Compound; Space group; Functional; Result
Br6 In1 Pb2 Tl1; R3; r2SCAN+rVV10; volume of the conventional unit cell (hexagonal axes, 30 atoms) 1098 Å³
Ag1 Mo1 S4 V1; Pmma; r2SCAN+rVV10; "unit cell volume 263.6 Å³; number of atoms in the cell 14; volume per atom 18.83 Å³"
Nb1 Ta1; Cmme; HSE06; unit-cell volume (8 atoms) 143.8 Å³
Fe3Ni2Pt4; Imm2; PET-OMat-S (machine-learned potential); volume of the conventional unit cell (Z = 2) 243.6 Å³